monoclinic TlBaMnCl$_5$ (C2/c) / r²SCAN+U+rVV10 / electron occupation of the 6s subshell per thallium atom 2.0 / centroid of the occupied Tl 6s PDOS (E$_{VBM}$ = 0) -2.89 eV / electron occupation of the 6p subshell per thallium atom 0.7 / electron occupation of the 5p subshell per barium atom 6.0 / centroid of the occupied Ba 5p PDOS (E$_{VBM}$ = 0) -10.94 eV / electron occupation of the 3d subshell per manganese atom 5.2
monoclinic In$_4$BAs$_2$PSb$_2$ (Cm), -1.6% biaxial strain in the (001) plane / DFT-r2SCAN / wavenumber of the lowest-lying optical phonon at the Brillouin zone centre (negative if imaginary) 34.67 cm-1
triclinic BaV$_3$(BO$_3$)$_4$ (P1) / r²SCAN+U / volume magnetization μ$_{0M}$ 0.28 T
tetragonal Rh$_4$PdIn$_5$ (P4/mmm) / DFT-r2SCAN / bare plasma frequency ω$_{pl}$ 4.67 eV / root mean square (RMS) electron velocity on the Fermi surface 6.27 ×10⁵ m/s / ρ·λ 15.9 ×10⁻¹⁶ Ω m² / minimum plasma frequency 4.51 eV / largest principal value of ω$_p$ 4.97 eV / ρλ along the most favorable axis 14.7 ×10⁻¹⁶ Ω m²
tetragonal Ca$_2$MgAg (P4/mmm) / DFT-r2SCAN / electric field gradient V$_{zz}$ at Ca 0.13 ×10²¹ V/m² / asymmetry parameter of the electric field gradient at Ca 0.00 / absolute value of eQV_zz/h at the calcium nucleus 0.127 MHz / highest zero-field quadrupole resonance frequency of the Ca nuclei 0.027 MHz / electric field gradient V$_{zz}$ at Mg 0.07 ×10²¹ V/m² / asymmetry parameter of the electric field gradient at Mg 0.00
half-Heusler TiIrAs (F-43m) / HSE06 + SOC / Seebeck coefficient S (undoped, DOS scattering, 900 K) -636 μV/K
monoclinic Na$_2$Sr$_3$NpO$_6$ (C2/m) / DFT-HSE06 / computed electronic band gap 3.75 eV
IrGe13Si17P (Pm) / DFT-r2SCAN / computed band gap in the presence of spin-orbit coupling 0.00 eV
AlSiP (Pmn21) / r²SCAN+rVV10 / max. principal κ$_L$ (300 K, BTE, r2SCAN) 86.64 W/m·K
RbNaPb2P2 (P3m1) / DFT (LDA) (remark: doubtful: it includes the strain energy of another functional's geometry) / E$_f$ -0.26 eV/atom
tetragonal TaMoN (P4/nmm), Al at infinite dilution / DFT-r2SCAN (remark: it replaces Ta) / solution energy E$_{sol}$ at solute saturation 1.65 eV / volume change -2.9 Å³ per solute atom
Mg2InNbO6 (R3) / DFT-r2SCAN / Fröhlich binding energy for holes 297 meV / electron Fröhlich polaron binding energy 222 meV